Simulation summary

Q: What does hybrid DFT (HSE06) give for Sr2Ca2Sb2Te (I4/mmm, No. 139)?
A: The conventional cell volume (Z = 2) is 544.2 Å³.

Task: estimate the DFT (r2SCAN) result for TaNbSb2 (Pmm2).
Answer: unit cell volume 169.6 Å³ and number of formula units Z 2

Q: What does r2SCAN+rVV10 give for LaIn2Bi3 (Cmmm, No. 65)?
A: The unit cell volume is 727.4 Å³, the number of atoms in the cell is 24 and the volume per atom is 30.31 Å³.

Q: What does PET-MAD-S 1.6 (machine-learned potential) give for GeIn2S2Te2 (I-4m2, No. 119)?
A: The unit cell volume (Z = 2) is 374.6 Å³ and the volume per atom is 26.75 Å³.

Q: What does DFT (r2SCAN) give for SrMg9Ga3 (C2/m, No. 12)?
A: The unit cell volume is 574.9 Å³ and the number of atoms in the cell is 26.

Task: estimate the DFT (PBEsol) result for Fe4RuIrAl6 (I4/mmm, No. 139).
Answer: volume of the unit cell (24 atoms) 291.4 Å³

Q: What does BKS (force field) give for SiO2 (C2/c, No. 15) (remark: doubtful: it relaxed to a cell whose proportions differ from the given one's by over 8%)?
A: The unit cell volume is 317.3 Å³ and the number of formula units Z is 8.

Task: estimate the PBE+D3(BJ) result for Ta2MoReS8 (Cm, No. 8).
Answer: unit cell volume 425.7 Å³ and number of atoms in the cell 24

Q: What does DFT (r2SCAN) give for Sr3CuMgP2F3 (P-3m1)?
A: The volume of the unit cell (Z = 2) is 386.0 Å³.

Q: What does RPBE give for CsGeB3O7 (Pna2_1, No. 33)?
A: The cell volume V is 758.4 Å³ and the number of atoms in the cell is 48.

Task: estimate the DFT (r2SCAN) result for ZnGe12Si16P3 (P1, No. 1).
Answer: volume of the conventional unit cell 668.2 Å³, number of atoms in the cell 32 and volume per atom 20.88 Å³

Q: What does DFT (r2SCAN) give for CdHgTe2 (P3m1, No. 156)?
A: The unit cell volume is 141.7 Å³ and the number of formula units Z is 1.

Task: estimate the DFT (PBEsol) result for Ag2ClI (I-42d, No. 122).
Answer: unit cell volume (16 atoms) 467.9 Å³ and volume per atom 29.24 Å³

Q: What does DFT (r2SCAN) give for Sc2ZrN (Immm)?
A: The volume of the unit cell is 146.9 Å³, the number of atoms in the cell is 8 and the volume per atom is 18.36 Å³.

Q: What does DFT (r2SCAN) give for LiTlPu2S4 (Cmcm, No. 63)?
A: The unit-cell volume is 799.0 Å³ and the number of formula units Z is 4.

Q: What does DFT (PBEsol) give for CaFe2O3 (Immm)?
A: The cell volume (Z = 2) is 128.5 Å³.

Task: estimate the r2SCAN+rVV10 result for Cs2HoTmSe4 (P2/m, No. 10).
Answer: unit-cell volume (8 atoms) 249.5 Å³

Task: estimate the r2SCAN+rVV10 result for ReWS2Se2 (Cm).
Answer: volume of the conventional unit cell (12 atoms) 231.0 Å³ and volume per atom 19.25 Å³

Q: What does SevenNet-l3i5 (machine-learned potential) give for Hf2CS (R3m, No. 160)?
A: The cell volume (hexagonal axes) is 181.3 Å³ and the number of atoms in the cell is 12.

Q: What does CHGNet 0.3.0 (machine-learned potential) give for Ba3SrNi2Bi2O12 (P-4m2, No. 115)?
A: The unit cell volume (20 atoms) is 289.6 Å³ and the volume per atom is 14.48 Å³.

Q: What does DFT (PBEsol) give for Sr2HfTiO6 (P4/mmm, No. 123)?
A: The volume of the unit cell (10 atoms) is 128.1 Å³ and the volume per atom is 12.81 Å³.

Task: estimate the r2SCAN+D3(BJ) result for cinnabar-phase CdTe.
Answer: unit-cell volume 183.7 Å³ and number of atoms in the cell 6

Q: What does DFT (r2SCAN) give for Ni3Zn (I4/mmm, No. 139)?
A: The cell volume is 88.24 Å³, the number of atoms in the cell is 8 and the volume per atom is 11.03 Å³.

Q: What does hybrid DFT (HSE06) give for Ga2In2Te5Se (P1, No. 1)?
A: The conventional cell volume is 333.4 Å³ and the number of formula units Z is 1.